We ran LDA on rhombohedral ZnIn2S4 (R3m) and found that its cell volume (hexagonal axes) is 463.6 Å³, its number of atoms in the cell is 21 and its volume per atom is 22.07 Å³.

We ran SevenNet-l3i5 (machine-learned potential) on MgZn2Ga2O6 (R3m) and found that its cell volume (hexagonal axes, Z = 3) is 380.6 Å³ and its volume per atom is 11.53 Å³.

We ran r2SCAN+SOC on Na2CuSbS4 (I-42m) and found that its cell volume (16 atoms) is 389.2 Å³ and its volume per atom is 24.32 Å³.

We ran PBE+D3(BJ) on VMn3O8 (R-3m) and found that its cell volume (hexagonal axes, 36 atoms) is 393.9 Å³.

When Hg6Se5S (C2) is calculated with rVV10, the cell volume (Z = 2) is 652.1 Å³.

We ran PBE on zinc-blende GaP (F-43m) and found that its cell volume (Z = 4) is 170.4 Å³.

When PbFeO(BO3) (Pnma) is calculated with vdW-DF2, the cell volume is 370.4 Å³, the number of atoms in the cell is 28 and the volume per atom is 13.23 Å³.

When NiTiCl6 (R3) is calculated with rev-vdW-DF2, the cell volume (hexagonal axes) is 529.5 Å³ and the number of atoms in the cell is 24.

When antiperovskite Nd3PbN (Pm-3m) is calculated with r2SCAN, the cell volume is 126.6 Å³ and the number of atoms in the cell is 5.

When Pb5Ge3O8 (I4mm) is calculated with SevenNet-l3i5 (machine-learned potential), the cell volume is 619.9 Å³ and the number of formula units Z is 2.

When rock-salt TiC (Fm-3m) is calculated with PET-OMAD-S (machine-learned potential), the cell volume (8 atoms) is 79.13 Å³.

We ran PBEsol on InBPAs (Pmm2) and found that its cell volume (4 atoms) is 74.91 Å³.

When CaAuSi (Imm2) is calculated with r2SCAN, the cell volume (Z = 4) is 240.4 Å³.

We ran r2SCAN on NaNbO3 (R3m) and found that its cell volume (hexagonal axes) is 186.8 Å³ and its number of formula units Z is 3.

We ran r2SCAN+rVV10 on ZnSb2O6 (P42/mnm) and found that its cell volume (Z = 2) is 202.1 Å³ and its volume per atom is 11.23 Å³.

When Y4HfPt5 (P4/mmm) is calculated with PBEsol, the cell volume (10 atoms) is 200.2 Å³.

We ran r2SCAN on Sn2Ge3C3 (P3m1) and found that its cell volume (Z = 1) is 135.5 Å³ and its volume per atom is 16.94 Å³.

We ran r2SCAN+rVV10 on Nb2S (P4/nmm) and found that its cell volume is 104.3 Å³, its number of formula units Z is 2 and its volume per atom is 17.38 Å³.

When TiGeSi (C2/c) is calculated with LDA, the cell volume is 171.5 Å³ and the number of atoms in the cell is 12.

We ran PBEsol on TlBi (Pm-3m) and found that its cell volume (2 atoms) is 58.52 Å³.

When Sc3CoIn2 (P4/mmm) is calculated with LDA, the cell volume is 111.1 Å³ and the number of formula units Z is 1.

When Mg4Pt3AuGa2 (C2) is calculated with PBEsol, the cell volume (Z = 2) is 351.9 Å³ and the volume per atom is 17.59 Å³.

We ran r2SCAN on CuAsSe (Pnma) and found that its cell volume (12 atoms) is 257.2 Å³ and its volume per atom is 21.43 Å³.

When AlGaP2 (P-4m2) is calculated with PET-OMAD-S (machine-learned potential), the cell volume is 81.17 Å³, the number of formula units Z is 1 and the volume per atom is 20.29 Å³.